Simulation summary

Compound, Space group, System, Theory, Remark, Result, experimental value
AuInI4, I-4, -, MACE-MPA-0 (machine-learned potential), -, volume 46.7 Å³ per atom, -
V₅Ge₃, "I4/mcm, No. 140", -, DFT-r2SCAN, -, formation energy -0.42 eV per atom, "formation enthalpy -331.8 kJ/mol (tetragonal, 298 K)"
Ag₃Sn(100) (Pmmn)/LiPb(11-20) (R-3m), -, -, r2SCAN+rVV10, -, work of separation 1.17 J/m²; shortest distance across 2.85 Å; contact potential 0.65 eV, -
Cu2Ga2Te3S, C2, -, DFT-HSE06, -, electronic permittivity 8.96; refractive index 2.99; birefringence 0.032; reflectance below the gap 0.249; electronic polarisability 34.0 Å³ per formula unit, -
Au₂ZnSiTe₄, "I-4, No. 82", -, MS0, -, formation energy -0.15 eV per atom, -
CuPtF6, P-1, -, DFT-r2SCAN, -, energy above hull 0.0 meV/atom; cohesive energy 3.51 eV/atom; density 6.38 g/cm³; formation energy with spin-orbit coupling -1.675 eV/atom, -
BaSrCdBiAs, "Cmc2₁, No. 36", -, r2SCAN shifted to the HSE06 gap + spin-orbit coupling, -, refractive index at long wavelengths 3.43; electronic permittivity 11.7; refractive index at 589 nm 3.95; birefringence at long wavelengths 0.207; birefringence at 589 nm 0.322; onset of direct absorption at 1 per μm 0.60 eV, -
Tm₄O₄(BO₃)Cl, "P2₁/c, No. 14", "N replacing O (NO), site 4e at 0.27 0.11 0.96", DD-RSH-CAM, 4f levels left out, transition level below conduction band (+3/+2) 7.81 eV; transition level above valence band (+2/+1) 2.23 eV; transition level below conduction band (+2/+1) 5.85 eV; transition level above valence band (+1/0) 2.53 eV; transition level below conduction band (+1/0) 5.55 eV, -
Cu0.625Ag0.375AlSe2, I-42d, random alloy, DFT-r2SCAN, -, formation energy -0.74 eV per atom, -
YbPd₂Si₂, "I4/mmm, No. 139", -, DFT-r2SCAN, -, wavelength (dip in reflectance) 390 nm; reflectance (dip in reflectance) 31 %, -
TiSbPoO6, P312, -, DFT-r2SCAN, -, formation energy -1.82 eV per atom, -
RbErO₂, "R-3m, No. 166", at 300 K, DFT-r2SCAN, -, frequency below which heat is carried in 100 nm grains (50%) 94 cm-1; frequency below which heat is carried in 100 nm grains (90%) 172 cm-1, -